## zirconium nickel antimonide (Zr₂NiSb) (P2₁/m)
r2SCAN meta-GGA results
Zr-4d N(EF) per eV per Zr atom: 0.97
Ni-3d N(EF) per eV per Ni atom: 0.61
Sb-5s N(EF) per eV per Sb atom: 0.009
Sb-5p N(EF) per eV per Sb atom: 0.11

## barium gold zirconium sulfide (Ba₂AuZrS₅) (Cmc2₁)
r²SCAN+rVV10 results
Ba-5d N(EF) per eV per Ba atom: 0.031
Au-5d N(EF) per eV per Au atom: 0.31
Zr-4d N(EF) per eV per Zr atom: 0.034
S-3p N(EF) per eV per S atom: 0.19

## Sr-La-Pd-In compound SrLaPd₂In₄ (Amm2)
r2SCAN meta-GGA results
Sr-4d N(EF) per eV per Sr atom: 0.36
La-5d N(EF) per eV per La atom: 0.90
La-4f N(EF) per eV per La atom: 0.079
Pd-4d N(EF) per eV per Pd atom: 0.14
In-5s N(EF) per eV per In atom: 0.076
In-5p N(EF) per eV per In atom: 0.45

## calcium manganese titanium oxide (Ca₈Mn₅Ti₃O₂₃) (Pmm2)
r²SCAN+U results
Ca-3d N(EF) per eV per Ca atom: 0.001
Mn-3d N(EF) per eV per Mn atom: 0.17
Ti-3d N(EF) per eV per Ti atom: 0.006
O-2p N(EF) per eV per O atom: 0.017

## Zr-Ni-Au compound ZrNi₈Au₃ (R3m)
r2SCAN meta-GGA results
Zr-4d N(EF) per eV per Zr atom: 0.49
Ni-3d N(EF) per eV per Ni atom: 0.79
Au-5d N(EF) per eV per Au atom: 0.13

## Ti-Au-Zn compound TiAu₂Zn (Fm3̄m)
r2SCAN meta-GGA results
Ti-3d N(EF) per eV per Ti atom: 1.39
Au-5d N(EF) per eV per Au atom: 0.11
Zn-3d N(EF) per eV per Zn atom: 0.006

## Zr-Ni-Cu-Al compound Zr₃Ni₂CuAl₃ (P6̄2m)
r2SCAN meta-GGA results
Zr-4d N(EF) per eV per Zr atom: 0.71
Ni-3d N(EF) per eV per Ni atom: 0.42
Cu-3d N(EF) per eV per Cu atom: 0.079
Al-3p N(EF) per eV per Al atom: 0.20

## YCoC2 (Amm2)
r2SCAN meta-GGA results
Y-4d N(EF) per eV per Y atom: 0.26
Co-3d N(EF) per eV per Co atom: 0.79
C-2p N(EF) per eV per C atom: 0.13